Simulation summary

1. C2H3N3O5SZn2 in Pnma, no. 62: r2SCAN+rVV10 elastic constant (C11) 66.2 GPa, elastic constant (C12) 31.7 GPa, elastic constant (C13) 43.0 GPa, elastic constant (C22) 109 GPa, elastic constant (C23) 49.6 GPa, elastic constant (C33) 105 GPa
2. Ba5PdAu in C2/c, no. 15: r²SCAN resistivity times mean free path along worst axis 101 ×10⁻¹⁶ Ω m², spin polarisation of current 3 %
3. Au3GaAl2 in P2_1/m, no. 11: r²SCAN nearest neighbours (Au–Al) 2.57 Å, nearest neighbours (Au–Ga) 2.62 Å
4. β-FeMoO4 in C2/m, temperature: 300: Boltzmann equation in PET-OMat, on a structure that the potential relaxed and DFT didn't (remark: without scattering by spins) lattice thermal conductivity along b at 300 K by the Boltzmann equation in a learned potential 1.43 W/(m K), lattice thermal conductivity along c at 300 K by the Boltzmann equation in a learned potential 1.61 W/(m K)
5. ordered Mg0.5Zn0.5O in P-6m2, no. 187, uniaxially strained by +1.6% along [1-100]: PBEsol volume 11 Å³/atom
6. Sr3Rh8B6 in Fmmm, no. 69: r2SCAN + SOC (remark: The undoped crystal's own electrons and holes change the coefficient by 10 μV/K or more up to 10²¹ per cm³ at 300 K, up to 10²¹ at 600 K and up to 10²¹ at 900 K, and the second set's often at heavier doping and lower temperature too. Those values, of which some even have their sign reversed, hang on the overlap, and on giving electrons and holes the same relaxation time. r2SCAN can close a real gap. HSE06 gives these bands no gap) undoped Seebeck coefficient with scattering by density of states (300 K) -4 μV/K, undoped Seebeck coefficient with scattering by density of states (600 K) -11 μV/K, undoped Seebeck coefficient with scattering by density of states (900 K) -16 μV/K
7. AgCu2O4 in Imma, no. 74: PBEsol+DMFT largest lasting moment of a d shell in the paramagnet 0.284 μB, largest instantaneous moment of a d shell 0.848 μB, mass enhancement of the quasiparticles 1.784
8. ScFeGa5 in P4/mmm, no. 123: r²SCAN bulk modulus 92 GPa
9. Zn2InSbO6 in R3, no. 146, Mössbauer hyperfine parameters of 121Sb: r²SCAN isomer shift against InSb (Sb) 7.88 mm/s, quadrupole coupling (Sb) -0.24 mm/s, field gradient Vzz (Sb) 0.56 ×10²¹ V/m², field gradient's asymmetry (Sb) 0.00
10. La4GeAs2S in P2/m, no. 10: r2SCAN+rVV10 bulk modulus 70 GPa
11. CSi9 in R3m, no. 160: HSEsol density of states within about 0.2 eV of the Fermi level 0.017 states/eV per atom
12. Sc5SiS5 (20-1) in C2/m, no. 12, Sc2S3-terminated, with Sc3SiS2 beneath and, on the other side, Sc3SiS2-terminated, with Sc2S3 beneath: r²SCAN mean surface energy 0.69 J/m², mean tensile surface stress averaged over directions 1.4 N/m
13. ZnFeO(PO4) in Cc: r2SCAN+U formation energy -2.1 eV/atom
14. thulium oxysulfide in P-3m1, no. 164, calculated at 600 K: r²SCAN frequency below which heat is carried (50%) 71 cm-1, frequency below which heat is carried (90%) 157 cm-1
15. Al2PAs in R3m, +1.5% biaxial strain in the (0001) plane: r²SCAN energy relative to the unstrained cell 5.543 meV/atom, mean in-plane stress, positive in tension 2.689 GPa
16. ordered PbS0.5Se0.25Te0.25 in I-4m2, no. 119: PET-OMAD-S (machine-learned potential) lowest optical phonon at the zone centre (negative if imaginary) -40.11 cm⁻¹
17. Na3In3RhO8 in R-3m, no. 166: r²SCAN electrons per atom (filled shells, In 5s) 0.6, band centre from the valence band top (filled shells, In 5s) -5.20 eV, electrons per atom (filled shells, In 5p) 0.7, band centre from the valence band top (filled shells, In 5p) -3.73 eV, electrons per atom (filled shells, Rh 4d) 6.9, band centre from the valence band top (filled shells, Rh 4d) -2.94 eV
18. Pb4ZnS4Se in R3m, no. 160: r²SCAN (remark: without LO-TO splitting) highest zone-center phonon frequency 246 cm-1
19. Ba2GeF8 in C2/m, no. 12: r²SCAN volume 15 Å³/atom
20. Eu2MnH6 in Fm-3m, no. 225: r²SCAN energy above hull 0.0 meV/atom, cohesive energy 2.93 eV/atom, density 6.24 g/cm³
21. ordered CuGaTe0.5Se1.5 in C2, no. 5, electrons in the conduction band: r2SCAN + SOC (remark: The undoped crystal's own electrons and holes change the coefficient by 10 μV/K or more up to 10¹⁸ per cm³ at 900 K, and the second set's often at heavier doping and lower temperature too. Those values hang on the gap, and on giving electrons and holes the same relaxation time. r2SCAN usually makes a gap too narrow. HSE06 gives these bands a gap of 1.22 eV) highest power factor over relaxation time (with a coefficient of at least 100 microvolt per K, 600 K) 2.9 ×10¹⁰ W/(m K² s), highest power factor over relaxation time (with a coefficient of at least 100 microvolt per K, 900 K) 6.5 ×10¹⁰ W/(m K² s)
22. PtTe in R-3m, no. 166, calculated at 600 K: r2SCAN+rVV10 median free path (heat carriers) 36 nm, median speed (heat carriers) 1.6 km/s, median lifetime (heat carriers) 22 ps
23. crystalline Ta3TiN4/a-Al2O3 gate stack: r2SCAN with HSE06 band edges (remark: a learned potential made the glass; doubtful) hole barrier 2.926 eV
24. BiSi/a-ZrO2 gate stack: r²SCAN (remark: a learned potential made the glass; this method failed a lab check: effective work function on HfO₂) effective work function 4.223 eV
25. SrAuIn in Pnma, no. 62: r²SCAN absorption of a small sphere in water (400 to 700 nm) 19 μm²/μm³, absorption of a small sphere in water (700 to 1350 nm) 6.3 μm²/μm³
26. CaNpBr6 in C2/m, no. 12: r2SCAN+rVV10 computed band gap 1.6 eV
27. CrMo2Se2S4 in R3m, no. 160: r2SCAN+rVV10 mean electron effective mass 1.60 m_e
28. BaMgPd in Cmcm, no. 63: r2SCAN+rVV10 plasma frequency 3.31 eV, rms Fermi velocity 4.67 ×10⁵ m/s, resistivity times mean free path 23.4 ×10⁻¹⁶ Ω m², lowest plasma frequency 2.69 eV, highest plasma frequency 3.65 eV, resistivity times mean free path along best axis 19.3 ×10⁻¹⁶ Ω m²
29. C3H11AlOSi in C2/c, no. 15: r2SCAN+rVV10 gap slope with pressure 293 meV/GPa, computed gap slope with log volume -2.09 eV, computed least direct gap slope with log volume -1.88 eV, hydrostatic bulk modulus 7.1 GPa
30. TiNiRhGe in I-4m2: r²SCAN quadrupole coupling size (Ni) 9.02 MHz, highest NQR line (Ni) 4.51 MHz, field gradient Vzz (Rh) -1.50 ×10²¹ V/m², field gradient's asymmetry (Rh) 0.00, field gradient Vzz (Ge) 6.65 ×10²¹ V/m², field gradient's asymmetry (Ge) 0.00
31. Ta2PtSe2S4 in C2/m: r2SCAN+rVV10 formation energy -0.9 eV/atom
32. Cd2Be3S2Te3 in R3m, no. 160: r²SCAN lowest optical phonon at the zone centre (negative if imaginary) 29.10 cm⁻¹